First-principles data

cesium fluorosilicate (space group No. 225), on the lattice of Cs2GeF6
functional: evGW@r²SCAN
calculated lowest direct band-gap energy E_dir: 12.27 eV

Cu(CO3)(OH) (space group P63/m)
functional: HSE06
calculated E_gap: 1.58 eV

Zr₃Co₂Si₄ (space group No. 12)
functional: r2SCAN
unscreened plasma frequency: 1.76 eV
root-mean-square Fermi velocity: 2.54 ×10⁵ m/s
product of resistivity and mean free path: 43.1 ×10⁻¹⁶ Ω m²
lowest Drude plasma frequency: 1.48 eV
plasma frequency along the direction where it is highest: 1.91 eV
electrical resistivity times electron mean free path (ρ·λ) for transport along the best axis: 38.6 ×10⁻¹⁶ Ω m²

SnSiF₆ (space group No. 15)
functional: r2SCAN
F 2p electron count per atom (filled states): 5.6
centre of gravity of the occupied F 2p states with respect to the top of the valence band: -3.71 eV

VMoMnFeAl (space group No. 160)
functional: r2SCAN
resistivity–mean free path product along the worst axis: 181 ×10⁻¹⁶ Ω m²

Zr₅Fe₂ (space group No. 15)
functional: r2SCAN
Weiss constant θ: -37 K

RaSi₃O₇ (space group No. 4), H interstitial
functional: the study of a defect (r²SCAN, against HSE06's band edges)
E_form (mid-gap Fermi level, growth conditions favoring the defect): 0.61 eV

MoNi₄/germanium(001) Schottky contact
functional: r²SCAN with HSE06 band edges
remark: this method failed its lab check
n-type SBH: 0.61 eV
p-type SBH: 0.04 eV